DFT results

GeHfZn2 (P4/mmm, #123) was studied in r2SCAN meta-GGA, where its principal EFG component Vzz at the Hf site equals -3.68 ×10²¹ V/m², its ηQ(Hf) equals 0.00, its modulus of the hafnium nuclear quadrupole coupling e²Qq/h equals 300 MHz, its highest ν_NQR(Hf) equals 64.3 MHz, its principal EFG component Vzz at the Zn site equals -4.87 ×10²¹ V/m² and its ηQ(Zn) equals 0.93. La2LiNaS4 (Imma, #74) was studied in r2SCAN shifted to the HSE06 gap, where its long-wavelength index of refraction equals 2.24, its high-frequency dielectric constant equals 5.04, its refractive index n (λ = 589 nm) equals 2.37, its birefringence in the long-wavelength limit equals 0.001, its Δn(589 nm) equals 0.002 and its νd equals 13. MgRuAl11 (C2/m) was studied in r2SCAN meta-GGA, where its principal EFG component Vzz at the Mg site equals -0.61 ×10²¹ V/m², its ηQ(Mg) equals 0.45, its modulus of the magnesium nuclear quadrupole coupling e²Qq/h equals 2.94 MHz, its highest ν_NQR(Mg) equals 0.852 MHz, its principal EFG component Vzz at the Ru site equals 0.96 ×10²¹ V/m² and its ηQ(Ru) equals 0.34. NiPdGe2 (P21/m) was studied in r2SCAN meta-GGA, where its ρ × λ (worst axis) equals 16.7 ×10⁻¹⁶ Ω m². Within r2SCAN meta-GGA, a-Al2O3-GeO2-SiO2-SrO (molar ratio 20.5:37.3:36.1:6) (remark: a learned potential made the glass) is found to have a static relative permittivity of 6.349. Within r2SCAN meta-GGA, YPd3B (P4mm) is found to have a volume of 15.6 Å^3/atom. ClLaO4W (Pnma, #62) was studied in r2SCAN meta-GGA, where its ωLO,max equals 985 cm^-1. Within HSE06+SOC, the Mg0.875Cd0.125S–Zn0.6875Mg0.3125S0.1875Se0.8125 heterointerface, (001) orientation, at the in-plane lattice constant of GaAs is found to have a conduction-band offset (second layer minus the first layer) of -0.223 eV, a valence-band offset (first layer minus the second layer) of -1.108 eV, a calculated bandgap of the first layer of 4.050 eV and a calculated bandgap of the second layer of 2.719 eV. BaMg5 (F-43m, #216) was studied in r2SCAN meta-GGA, where its nearest-neighbour spacing d(Mg–Mg) equals 3.10 Å and its nearest-neighbour Ba–Mg distance equals 3.66 Å. Within r2SCAN+U+rVV10, Cl7FeS (P21/c, #14) is found to have a distance to the convex hull of 0.0 meV atom⁻¹ and a ρ of 2.22 g/cm3. Within r2SCAN+rVV10, AsCoNi (F-43m, #216) is found to have a volume of 12.8 Å^3/atom. Br4FeNaRb (P21, #4) was studied in r2SCAN+U+rVV10, where its calculated minimum direct band gap equals 2.93 eV. Within DFT (PBEsol), Zn substituting for Hg (site 1 of 4) in MgCd3Hg4Te8 (Pm) (1 in 8) is found to have a calculated ε(lowest unoccupied) − ε(highest occupied) of 0.167 eV. At3FrK2 (P-3m1, #164) was studied in r2SCAN+rVV10, where its distance to the convex hull equals 26 meV atom⁻¹, its ρ equals 5.01 g/cm3 and its formation enthalpy with spin-orbit coupling equals -1.379 eV/atom. Within r2SCAN+D3(BJ)-ATM, Ag3Cd6SrZn (Amm2, #38) (at 4 GPa) is found to have a calculated E_gap of 0.00 eV. Within r2SCAN meta-GGA, AuPdRhY (Pmmm, #47) is found to have a Drude plasma frequency of 4.45 eV, a vF,rms of 5.07 ×10⁵ m/s, a ρ0 × λ of 13.2 ×10⁻¹⁶ Ω m², a minimum unscreened plasma frequency of 4.07 eV, a ħω_p (max) of 4.94 eV and a resistivity scaling figure of merit ρλ for the best axis of 10.9 ×10⁻¹⁶ Ω m². Within RS-DDH, HgLi2S3SeSi (Cm, #8) is found to have a calculated minimum direct band gap of 3.115 eV. Within PBEsol+DMFT, Co2MnPb (Fm-3m, #225) (+1.5% uniaxial strain parallel to [001]) is found to have a long-time d-shell moment in the paramagnet (maximum over sites) of 3.589 μB and a largest instantaneous d-shell magnetic moment of 3.731 μB. hexagonal ZnS (10-10) [4H polytype] grown on Sb2Se3 (100) was studied in r2SCAN+rVV10 with HSE06 band edges, where its valence-band offset (film minus the substrate) equals -0.59 eV and its conduction-band offset (film minus the substrate) equals 1.51 eV. Within HSE06 hybrid DFT, H on O's site in amorphous Hf2Si2O5N2 (mean over sites, Fermi level at the valence band's top, against H2 molecules and O2 molecules) (remark: this method failed its lab check in oxides; a learned potential made the glass) is found to have a formation energy in charge state +1 of 2.35 eV, a formation energy in charge state 0 of 5.95 eV and a formation energy in charge state -1 of 8.55 eV. Within r2SCAN+U, B2Li4MnO6 (Pnnm, #58) is found to have a conduction-band effective mass of 0.62 m_e. MoN3NbZr (P3m1, #156) was studied in HSE12s, where its density of electronic states g(E) within roughly 0.2 eV on either side of the Fermi level equals 0.455 states/eV per atom. BiCaZn (C2/m, #12) was studied in r2SCAN+rVV10, where its E_f equals -0.58 eV/atom. C4H5N3O2 (P1, #1) (at 8 GPa) was studied in EV93 (remark: doubtful), where its conduction-band effective mass equals 2.22 m_e. Within r2SCAN+U shifted to the HSE06 gap, Ca2TiTaO6 (P21/m) is found to have a refractive index along the b axis at 589 nm of 2.22, a refractive index for 589 nm light polarised at an angle of 42° to the a-axis of 2.26 and a refractive index at 589 nm at 42° to the c axis of 2.48. Within HSE06 hybrid DFT, Hf3Zn2In (P4/mmm) is found to have an E_f of -0.16 eV/atom. Within PBE0, a pair made of F incorporated on the O sublattice and a Zn vacancy (FO–VZn) in wurtzite OZn (P63mc, #186) is found to have an Eb ((F_O–V_Zn)[+] from F_O[+] + V_Zn[0], energy released on pairing) of 0.95 eV, an Eb ((F_O–V_Zn)[0] from F_O[+] + V_Zn[−], energy released on pairing) of 1.33 eV and an Eb ((F_O–V_Zn)[−] from F_O[+] + V_Zn[2−], energy released on pairing) of 1.66 eV. Mg6Bi2N (Fm-3m) was studied in r2SCAN meta-GGA, where its Fermi-level density of states g(EF) in the presence of SOC equals 0.30 per eV per atom. Within r2SCAN+rVV10, the (201) facet of Ge3SbTe5Tl (Cm, #8) is found to have a surface formation energy of 0.35 J/m^2. Bi2ILaTe4 (P3m1, #156) (carriers: electrons) was studied in HSE06 with spin-orbit coupling where it matters, over all directions, where its conduction-band effective mass equals 0.24 m_e. Within r2SCAN meta-GGA, AgCsO2 (Pmmm, #47) (remark: without LO-TO splitting) is found to have a highest-frequency Γ mode without LO–TO splitting of 548 cm^-1. Within r2SCAN meta-GGA, O8Pd4Sr (R-3m, #166) (T/K = 300) is found to have a phonon frequency below which 50% of the heat is carried for a grain size of 100 nm of 107 cm^-1 and a phonon frequency below which 90% of the heat is carried for a grain size of 100 nm of 277 cm^-1.